HfCe3K3Se8 in R-3m, rhombohedral; r2SCAN+rVV10; K 3p orbital occupancy per atom: 6.0; occupied K 3p band center relative to the valence band maximum: -14.37 eV; Ce 5d orbital occupancy per atom: 1.7; Ce 4f orbital occupancy per atom: 1.2; occupied Ce 4f band center relative to the valence band maximum: -0.26 eV; Hf 5d orbital occupancy per atom: 2.5
ScYP2 in R-3m, rhombohedral; DFT (r2SCAN); Y 4d orbital occupancy per atom: 2.0; Sc 3d orbital occupancy per atom: 1.7; P 3p orbital occupancy per atom: 4.0; barycentre of the filled part of the P 3p band referenced to the Fermi energy: -2.37 eV
CoFe3Sb2P6O24 in R3, rhombohedral; r2SCAN+U; Sb 5p orbital occupancy per atom: 1.3; occupied Sb 5p band center relative to the valence band maximum: -4.14 eV; P 3p orbital occupancy per atom: 1.0; occupied P 3p band center relative to the valence band maximum: -5.07 eV; O 2p orbital occupancy per atom: 5.1; occupied O 2p band center relative to the valence band maximum: -2.99 eV
InBe2CsF8 in C2/m, monoclinic; DFT (r2SCAN); F 2p orbital occupancy per atom: 5.6; occupied F 2p band center relative to the valence band maximum: -1.85 eV
Ag2Cu2Pd5 in P-1, triclinic; DFT (r2SCAN); Pd 4d orbital occupancy per atom: 9.4; barycentre of the filled part of the Pd 4d band referenced to the Fermi energy: -2.26 eV; Cu 3d orbital occupancy per atom: 9.8; barycentre of the filled part of the Cu 3d band referenced to the Fermi energy: -1.95 eV; Ag 4d orbital occupancy per atom: 9.8; barycentre of the filled part of the Ag 4d band referenced to the Fermi energy: -4.38 eV
NiNbBiSe3 in P2_1/m, monoclinic; DFT (r2SCAN); Bi 6s orbital occupancy per atom: 1.9; barycentre of the filled part of the Bi 6s band referenced to the Fermi energy: -11.08 eV; Bi 6p orbital occupancy per atom: 2.8; barycentre of the filled part of the Bi 6p band referenced to the Fermi energy: -2.86 eV; Ni 3d orbital occupancy per atom: 8.8; barycentre of the filled part of the Ni 3d band referenced to the Fermi energy: -2.02 eV
Zr6AsS2 in Pnnm, orthorhombic; DFT (r2SCAN); Zr 4d orbital occupancy per atom: 3.2; barycentre of the filled part of the Zr 4d band referenced to the Fermi energy: -1.96 eV; As 4s orbital occupancy per atom: 1.5; barycentre of the filled part of the As 4s band referenced to the Fermi energy: -11.97 eV; As 4p orbital occupancy per atom: 3.7; barycentre of the filled part of the As 4p band referenced to the Fermi energy: -4.10 eV
C5H7CdCl2NO2 in P212121; r2SCAN+rVV10; C 2p orbital occupancy per atom: 2.9; occupied C 2p band center relative to the valence band maximum: -4.84 eV; O 2p orbital occupancy per atom: 4.8; occupied O 2p band center relative to the valence band maximum: -3.42 eV; Cl 3p orbital occupancy per atom: 5.7; occupied Cl 3p band center relative to the valence band maximum: -1.18 eV
Cs8H5F3 in R-3m, rhombohedral; r2SCAN+rVV10; Cs 5p orbital occupancy per atom: 5.9; occupied Cs 5p band center relative to the valence band maximum: -8.50 eV; H 1s orbital occupancy per atom: 1.6; occupied H 1s band center relative to the valence band maximum: -0.71 eV; F 2p orbital occupancy per atom: 5.8; occupied F 2p band center relative to the valence band maximum: -3.59 eV
CuCaSrGeSi2 in Fmmm, orthorhombic; DFT (r2SCAN); Si 3p orbital occupancy per atom: 3.5; barycentre of the filled part of the Si 3p band referenced to the Fermi energy: -2.80 eV
Ba5Pt2AlO11 in Pnma; DFT (r2SCAN); Ba 5p orbital occupancy per atom: 5.9; barycentre of the filled part of the Ba 5p band referenced to the Fermi energy: -11.46 eV; Pt 5d orbital occupancy per atom: 7.5; barycentre of the filled part of the Pt 5d band referenced to the Fermi energy: -4.25 eV; Al 3p orbital occupancy per atom: 0.8; barycentre of the filled part of the Al 3p band referenced to the Fermi energy: -3.57 eV
SnBa5Cl5 in C2/m, monoclinic; r2SCAN+rVV10; Cl 3p orbital occupancy per atom: 5.8; barycentre of the filled part of the Cl 3p band referenced to the Fermi energy: -6.28 eV
YAg5Al7 in Imm2; DFT (r2SCAN); Y 4d orbital occupancy per atom: 2.4; barycentre of the filled part of the Y 4d band referenced to the Fermi energy: -2.22 eV; Ag 4d orbital occupancy per atom: 9.7; barycentre of the filled part of the Ag 4d band referenced to the Fermi energy: -6.10 eV; Al 3p orbital occupancy per atom: 2.4; barycentre of the filled part of the Al 3p band referenced to the Fermi energy: -3.90 eV
Be2Nd2SiO7 in P-42_1m, tetragonal; DFT (r2SCAN); Nd 5d orbital occupancy per atom: 1.2; occupied Nd 5d band center relative to the valence band maximum: -2.26 eV; Si 3p orbital occupancy per atom: 0.9; occupied Si 3p band center relative to the valence band maximum: -4.38 eV; O 2p orbital occupancy per atom: 5.0; occupied O 2p band center relative to the valence band maximum: -2.18 eV
SnAlTi4 in C2/m, monoclinic; DFT (r2SCAN); Sn 5p orbital occupancy per atom: 3.1; barycentre of the filled part of the Sn 5p band referenced to the Fermi energy: -3.27 eV
GaPt2Sc6 in Immm, orthorhombic; DFT (r2SCAN); Sc 3d orbital occupancy per atom: 1.8; barycentre of the filled part of the Sc 3d band referenced to the Fermi energy: -1.65 eV; Pt 5d orbital occupancy per atom: 8.9; barycentre of the filled part of the Pt 5d band referenced to the Fermi energy: -4.15 eV; Ga 4s orbital occupancy per atom: 1.3; barycentre of the filled part of the Ga 4s band referenced to the Fermi energy: -6.39 eV
Al2InPt2PdZr3 in Amm2, orthorhombic; DFT (r2SCAN); In 5s orbital occupancy per atom: 1.1; barycentre of the filled part of the In 5s band referenced to the Fermi energy: -6.52 eV; In 5p orbital occupancy per atom: 2.4; barycentre of the filled part of the In 5p band referenced to the Fermi energy: -3.10 eV; Al 3p orbital occupancy per atom: 2.4; barycentre of the filled part of the Al 3p band referenced to the Fermi energy: -3.21 eV
GaAg3Y in Pmmn, orthorhombic; DFT (r2SCAN); Y 4d orbital occupancy per atom: 2.2; barycentre of the filled part of the Y 4d band referenced to the Fermi energy: -2.37 eV; Ag 4d orbital occupancy per atom: 9.8; barycentre of the filled part of the Ag 4d band referenced to the Fermi energy: -5.15 eV; Ga 4s orbital occupancy per atom: 1.4; barycentre of the filled part of the Ga 4s band referenced to the Fermi energy: -6.62 eV
C12H23Al2NO in P-1; r2SCAN+rVV10; C 2p orbital occupancy per atom: 3.2; occupied C 2p band center relative to the valence band maximum: -3.72 eV; O 2p orbital occupancy per atom: 4.2; occupied O 2p band center relative to the valence band maximum: -5.49 eV
MnFeZnN in R3m; DFT (r2SCAN); N 2p orbital occupancy per atom: 4.4; barycentre of the filled part of the N 2p band referenced to the Fermi energy: -6.08 eV
C11H14ClN3O2S in P-1, triclinic; r2SCAN+rVV10; N 2p orbital occupancy per atom: 3.7; occupied N 2p band center relative to the valence band maximum: -5.19 eV; S 3p orbital occupancy per atom: 3.8; occupied S 3p band center relative to the valence band maximum: -3.48 eV; Cl 3p orbital occupancy per atom: 5.1; occupied Cl 3p band center relative to the valence band maximum: -3.38 eV
Cu2MgSiSe4 in Pmn21; DFT (r2SCAN); Cu 3d orbital occupancy per atom: 9.8; occupied Cu 3d band center relative to the valence band maximum: -1.71 eV; Si 3p orbital occupancy per atom: 2.3; Se 4p orbital occupancy per atom: 4.8; occupied Se 4p band center relative to the valence band maximum: -3.75 eV
Ni5Mn in P4/mmm, tetragonal; DFT (r2SCAN); Mn 3d orbital occupancy per atom: 5.6; barycentre of the filled part of the Mn 3d band referenced to the Fermi energy: -3.31 eV; Ni 3d orbital occupancy per atom: 8.8; barycentre of the filled part of the Ni 3d band referenced to the Fermi energy: -2.25 eV
La8Si3Sb3 in C2; r2SCAN+rVV10; La 5d orbital occupancy per atom: 2.1; barycentre of the filled part of the La 5d band referenced to the Fermi energy: -2.07 eV; La 4f orbital occupancy per atom: 0.1; barycentre of the filled part of the La 4f band referenced to the Fermi energy: -1.54 eV; Si 3p orbital occupancy per atom: 3.0; barycentre of the filled part of the Si 3p band referenced to the Fermi energy: -1.56 eV
C8H6FKO3 in P2_1/c, monoclinic; r2SCAN+rVV10; K 3p orbital occupancy per atom: 6.0; occupied K 3p band center relative to the valence band maximum: -11.50 eV; H 1s orbital occupancy per atom: 0.7; occupied H 1s band center relative to the valence band maximum: -5.75 eV; C 2p orbital occupancy per atom: 2.6; occupied C 2p band center relative to the valence band maximum: -5.11 eV
Cu2CaS2 in P-3m1, trigonal; DFT (r2SCAN); Cu 3d orbital occupancy per atom: 9.8; occupied Cu 3d band center relative to the valence band maximum: -2.13 eV; S 3p orbital occupancy per atom: 5.2; occupied S 3p band center relative to the valence band maximum: -4.25 eV
cesium hexabromobismuthate(III) in P4_2/m, tetragonal; r2SCAN+rVV10; Cs 5p orbital occupancy per atom: 6.0; occupied Cs 5p band center relative to the valence band maximum: -6.77 eV; Bi 6s orbital occupancy per atom: 2.0; occupied Bi 6s band center relative to the valence band maximum: -9.10 eV; Bi 6p orbital occupancy per atom: 2.0; Br 4p orbital occupancy per atom: 5.6
Ga2MgLa3 in P-3m1, trigonal; DFT (r2SCAN); Ga 4p orbital occupancy per atom: 2.1; barycentre of the filled part of the Ga 4p band referenced to the Fermi energy: -1.30 eV
Al2Li3Na3F12 in Ia-3d, cubic; DFT (r2SCAN); Al 3p orbital occupancy per atom: 0.5; occupied Al 3p band center relative to the valence band maximum: -2.68 eV; F 2p orbital occupancy per atom: 5.8; occupied F 2p band center relative to the valence band maximum: -1.34 eV
FeLiNaI5 in C2/c, monoclinic; r2SCAN+U+rVV10; Fe 3d orbital occupancy per atom: 6.1; occupied Fe 3d band center relative to the valence band maximum: -5.78 eV; I 5p orbital occupancy per atom: 5.5; occupied I 5p band center relative to the valence band maximum: -1.72 eV
Sr2Cu(AsO4)2 in C2/m; r2SCAN+U; O 2p orbital occupancy per atom: 5.1; occupied O 2p band center relative to the valence band maximum: -2.27 eV
La3Au2Ga9 in Immm; DFT (r2SCAN); Ga 4s orbital occupancy per atom: 1.1; barycentre of the filled part of the Ga 4s band referenced to the Fermi energy: -6.54 eV; Ga 4p orbital occupancy per atom: 2.0; barycentre of the filled part of the Ga 4p band referenced to the Fermi energy: -3.33 eV